{"compound": "orthorhombic Sb2Se3", "system": "-2% uniaxial deformation along [001]", "method": "HSE06+D3", "longest center-to-vertex distance in the Sb coordination polyhedron [Å]": 2.981, "mean lateral strain ε_lat [%]": 0.698}